First-principles data

Crystal, Symmetry, lab value, Functional, Result
ScAsTe, #62, -, HSE, calculated least direct gap 0.57 eV; calculated band gap with spin-orbit coupling 0.47 eV; calculated least direct gap with spin-orbit coupling 0.54 eV
Ac2CuRuO6, #87, -, HSE, calculated least direct gap 1.51 eV
Na2YbGeO4, #121, -, r²SCAN, calculated least direct gap 0.05 eV; calculated band gap with spin-orbit coupling 0.00 eV
SrMgFe4O7, #9, -, r²SCAN+U, calculated least direct gap 1.66 eV
Na3MgHP2O8, #2, -, r²SCAN, calculated least direct gap 5.84 eV
K2TaF8, #2, -, HSE, calculated least direct gap 4.39 eV; calculated band gap with spin-orbit coupling 4.38 eV
Eu2B5O9Cl, Pnn2, -, HSE, calculated least direct gap 3.35 eV
Ca2ReO4, #61, -, HSE, calculated least direct gap 2.82 eV; density 6.07 g/cm³; energy above competing phases 57 meV/atom
Hg3Se2Br2, #12, band gap 2.22 eV (direct), HSE, calculated least direct gap 2.70 eV
Y2Ag2NpS6, #12, -, HSE, calculated least direct gap 2.34 eV
In2P3N7, #113, -, HSE, calculated least direct gap 3.43 eV; calculated band gap with spin-orbit coupling 2.93 eV
Na2PdV2O7, #15, -, HSE, calculated least direct gap 2.59 eV; calculated band gap with spin-orbit coupling 2.58 eV